At the r²SCAN+rVV10 level, RbNdSiSe4 (space group P21/m) shows a nearest neighbours (Si–Se) of 2.24 Å, a nearest neighbours (Nd–Se) of 2.98 Å and a nearest neighbours (Rb–Se) of 3.40 Å.